Calculated properties

NaScS₂ (sodium scandium sulfide) (R3̄m, #166)
functional: DFT (r2SCAN)
crystal density: 2.73 g cm⁻³
E_coh: 4.77 eV atom⁻¹

intermetallic AgMgPdSn (F4̄3m, #216)
functional: DFT (PBEsol)
crystal density: 8.480 g cm⁻³
nearest-neighbor distance averaged over all atoms: 2.832 Å
cell length a: 6.541 Å
mean Ag-site bond distance (CN = 8): 2.832 Å

intermetallic LiPt₂Al₄ (R3̄m, #166)
functional: DFT (r2SCAN)
crystal density: 7.85 g cm⁻³
E_coh: 4.84 eV atom⁻¹
DOS at the Fermi level: 0.31 per eV per atom

Mg₂Ga₂N (magnesium gallium nitride) (P3̄m1, #164)
functional: r2SCAN+rVV10
crystal density: 4.29 g cm⁻³
energy relative to the most stable decomposition products: 93 meV/atom
E_coh: 3.33 eV atom⁻¹
DOS at the Fermi level: 0.29 per eV per atom